Simulation summary

We ran r²SCAN on ScPd$_8$Sn$_2$ (Immm, orthorhombic) and found that its real part of the dielectric constant at a wavelength of 633 nm is -4.4 and its imaginary part of the dielectric function at 633 nm is 20.
We ran r²SCAN on LiSc$_2$SnO (P4/mmm, tetragonal) and found that its real part of the dielectric constant at a wavelength of 633 nm is 7.1 and its imaginary part of the dielectric function at 633 nm is 12.
When Nb$_5$Ru$_4$Si$_4$ (I4/m, tetragonal) is calculated with r²SCAN, the real part of the dielectric constant at a wavelength of 633 nm is 2.9 and the imaginary part of the dielectric function at 633 nm is 34.
When Zr$_2$RuAu (P4/mmm, tetragonal) is calculated with r²SCAN, the real part of the dielectric constant at a wavelength of 633 nm is -2.4 and the imaginary part of the dielectric function at 633 nm is 16.
When Zr$_2$Rh$_3$Pt$_3$ (Pmmm, orthorhombic) is calculated with r²SCAN, the real part of the dielectric constant at a wavelength of 633 nm is 14 and the imaginary part of the dielectric function at 633 nm is 23.
We ran r²SCAN on Sc$_6$Si$_2$SbSe$_3$ (C2/m, monoclinic) and found that its real part of the dielectric constant at a wavelength of 633 nm is 3.6 and its imaginary part of the dielectric function at 633 nm is 14.
We ran r²SCAN on Sr$_2$RhPdSn$_4$ (Amm2, orthorhombic) and found that its real part of the dielectric constant at a wavelength of 633 nm is 1.1 and its imaginary part of the dielectric function at 633 nm is 12.
We ran r²SCAN+rVV10 on In$_2$Sn$_3$Bi$_2$ (Pnnm, orthorhombic) and found that its real part of the dielectric constant at a wavelength of 633 nm is -35 and its imaginary part of the dielectric function at 633 nm is 25.
When Ca2Au2Al (C2/c) is calculated with r²SCAN, the real part of the dielectric constant at a wavelength of 633 nm is -12 and the imaginary part of the dielectric function at 633 nm is 11.
We ran r²SCAN on Sr$_2$Pd$_2$Sn$_3$ (C2/m, monoclinic) and found that its real part of the dielectric constant at a wavelength of 633 nm is -2.0 and its imaginary part of the dielectric function at 633 nm is 16.
We ran r²SCAN on Ba$_2$Zn$_3$AlSn$_4$ (P-4m2, tetragonal) and found that its real part of the dielectric constant at a wavelength of 633 nm is 4.6 and its imaginary part of the dielectric function at 633 nm is 26.
We ran r²SCAN on MoNi (Cmcm, orthorhombic) and found that its real part of the dielectric constant at a wavelength of 633 nm is 1.9 and its imaginary part of the dielectric function at 633 nm is 40.
We ran r²SCAN on Zr8NS2 (C2/m) and found that its real part of the dielectric constant at a wavelength of 633 nm is 0.72 and its imaginary part of the dielectric function at 633 nm is 23.
When Ba$_3$ScTi$_2$O$_9$ (P-3m1, trigonal) is calculated with r²SCAN, the real part of the dielectric constant at a wavelength of 633 nm is 4.5 and the imaginary part of the dielectric function at 633 nm is 0.08.
We ran r²SCAN on Hf$_2$CuGe$_4$ (Cmcm, orthorhombic) and found that its real part of the dielectric constant at a wavelength of 633 nm is 1.9 and its imaginary part of the dielectric function at 633 nm is 28.
When La$_2$MgSnC (P4/mmm, tetragonal) is calculated with r²SCAN, the real part of the dielectric constant at a wavelength of 633 nm is 4.7 and the imaginary part of the dielectric function at 633 nm is 15.
We ran r²SCAN on YPt$_2$Zn$_5$ (Immm, orthorhombic) and found that its real part of the dielectric constant at a wavelength of 633 nm is -16 and its imaginary part of the dielectric function at 633 nm is 17.
When RhTi$_3$Se$_6$ (R-3, rhombohedral) is calculated with r²SCAN, the real part of the dielectric constant at a wavelength of 633 nm is 2.6 and the imaginary part of the dielectric function at 633 nm is 11.
We ran r²SCAN on Ca$_2$MgIr$_2$Sn$_3$ (Cm, monoclinic) and found that its real part of the dielectric constant at a wavelength of 633 nm is 1.3 and its imaginary part of the dielectric function at 633 nm is 11.
When LaSc$_2$In$_2$ (P4/mbm, tetragonal) is calculated with r²SCAN, the real part of the dielectric constant at a wavelength of 633 nm is -1.4 and the imaginary part of the dielectric function at 633 nm is 20.
When CaCu$_2$Si (Cmcm, orthorhombic) is calculated with r²SCAN, the real part of the dielectric constant at a wavelength of 633 nm is -0.07 and the imaginary part of the dielectric function at 633 nm is 8.6.
We ran r²SCAN on ScAuGaAl (Pmmm) and found that its real part of the dielectric constant at a wavelength of 633 nm is -4.5 and its imaginary part of the dielectric function at 633 nm is 20.
We ran r²SCAN on Mn$_2$TaAl (P4/mmm, tetragonal) and found that its real part of the dielectric constant at a wavelength of 633 nm is 3.3 and its imaginary part of the dielectric function at 633 nm is 19.
When Sr$_2$YbReO$_6$ (Fm-3m, cubic) is calculated with r²SCAN, the real part of the dielectric constant at a wavelength of 633 nm is 2.8 and the imaginary part of the dielectric function at 633 nm is 1.2.
When CaSc (P4/nmm, tetragonal) is calculated with r²SCAN, the real part of the dielectric constant at a wavelength of 633 nm is -10 and the imaginary part of the dielectric function at 633 nm is 11.
When SnGeSe$_2$ (P2$_1$/m, monoclinic) is calculated with r²SCAN+rVV10, the real part of the dielectric constant at a wavelength of 633 nm is 17 and the imaginary part of the dielectric function at 633 nm is 42.
We ran r²SCAN on TaW2 (I4/mmm) and found that its real part of the dielectric constant at a wavelength of 633 nm is -1.3 and its imaginary part of the dielectric function at 633 nm is 23.
We ran r²SCAN on PdCu4Ga (P-3m1) and found that its real part of the dielectric constant at a wavelength of 633 nm is -11 and its imaginary part of the dielectric function at 633 nm is 8.2.
When Ni2LaSrAs2 (P-3m1) is calculated with r²SCAN, the real part of the dielectric constant at a wavelength of 633 nm is 1.5 and the imaginary part of the dielectric function at 633 nm is 14.
When SrPdCuP2 (I-4m2) is calculated with r²SCAN, the real part of the dielectric constant at a wavelength of 633 nm is -0.20 and the imaginary part of the dielectric function at 633 nm is 16.
We ran r²SCAN+U on CaFeO$_3$ (calcium ferrate(IV)) (Pnma, orthorhombic) and found that its real part of the dielectric constant at a wavelength of 633 nm is 3.9 and its imaginary part of the dielectric function at 633 nm is 4.7.
We ran r²SCAN on Sc4Mg3In2 (P-3m1) and found that its real part of the dielectric constant at a wavelength of 633 nm is -5.6 and its imaginary part of the dielectric function at 633 nm is 17.